First-principles data

[r²SCAN] U₂Cu₂As₃O (P4/nmm): average QTAIM atomic volume of U = 19.3 Å³, average QTAIM atomic volume of Cu = 12.8 Å³, average QTAIM atomic volume of As = 21.5 Å³, average QTAIM atomic volume of O = 11.1 Å³
[r²SCAN] Mg₄Pd₃Sn₈ (P4̄m2): average QTAIM atomic volume of Mg = 7.0 Å³, average QTAIM atomic volume of Pd = 23.9 Å³, average QTAIM atomic volume of Sn = 30.3 Å³
[r²SCAN+U] Sr₂CoZrO₆ (Fm3̄m): average QTAIM atomic volume of Sr = 15.7 Å³, average QTAIM atomic volume of Co = 6.5 Å³, average QTAIM atomic volume of Zr = 9.6 Å³, average QTAIM atomic volume of O = 12.3 Å³
[r²SCAN] Sr5Zn5Ga2 (C2/m): average QTAIM atomic volume of Sr = 22.2 Å³, average QTAIM atomic volume of Zn = 34.1 Å³, average QTAIM atomic volume of Ga = 29.5 Å³
[r²SCAN+rVV10] BaAg₂SnSe₂S₂ (C2): average QTAIM atomic volume of Ag = 22.1 Å³, average QTAIM atomic volume of Ba = 27.1 Å³, average QTAIM atomic volume of Sn = 18.4 Å³, average QTAIM atomic volume of Se = 31.4 Å³, average QTAIM atomic volume of S = 28.8 Å³
[r²SCAN] Cu2PdAl (F-43m): average QTAIM atomic volume of Cu = 12.7 Å³, average QTAIM atomic volume of Pd = 19.6 Å³, average QTAIM atomic volume of Al = 6.8 Å³
[r²SCAN] Y4ZnGe3 (Pmm2): average QTAIM atomic volume of Y = 17.4 Å³, average QTAIM atomic volume of Zn = 26.3 Å³, average QTAIM atomic volume of Ge = 29.5 Å³
[r²SCAN+rVV10] BaCdGeS₄ (Fdd2): average QTAIM atomic volume of Ba = 26.7 Å³, average QTAIM atomic volume of Cd = 20.1 Å³, average QTAIM atomic volume of Ge = 12.7 Å³, average QTAIM atomic volume of S = 30.7 Å³